First-principles data

compound	space group	method	result
monoclinic Ga2CaGeO6	C2/c, no. 15	DFT-r2SCAN	conventional cell volume 518.8 Å³; number of atoms in the cell 40
tetragonal Ni2TaNaSb2	I-42d, no. 122	DFT-r2SCAN	cell volume V 439.4 Å³; number of formula units Z 4
orthorhombic CdCaSbI	Pmm2, no. 25	DFT-PBE	cell volume V 179.8 Å³; number of atoms in the cell 4
L12 Pt3Mn	-	revPBE	volume of the conventional unit cell (Z = 1) 61.64 Å³
cubic Sr3BaO4	Pm-3m, no. 221	DFT-PBEsol	volume of the conventional unit cell 143.1 Å³; number of formula units Z 1
orthorhombic WHf2C2N	Imm2, no. 44	DFT-PBEsol	unit cell volume 135.4 Å³; number of atoms in the cell 12; volume per atom 11.29 Å³
trigonal magnesium silicon nitride	P3m1, no. 156	PET-OMAD-S (machine-learned potential)	unit cell volume (4 atoms) 43.56 Å³
monoclinic AuPdV2Ti4	Pm, no. 6	PET-OMAD-S (machine-learned potential)	cell volume 120.0 Å³; number of atoms in the cell 8
tetragonal CuPt2Lu	P4/mmm, no. 123	DFT-r2SCAN	volume of the conventional unit cell 64.24 Å³; number of atoms in the cell 4; volume per atom 16.06 Å³
cubic strontium fluoride	-	rSCAN	cell volume V 192.9 Å³; number of formula units Z 4
trigonal Bi3Cu2Ag4Au3	P3m1, no. 156	DFT-PBEsol	unit cell volume (Z = 1) 236.3 Å³
cubic gallium phosphide	-	DFT-r2SCAN	cell volume (Z = 4) 162.0 Å³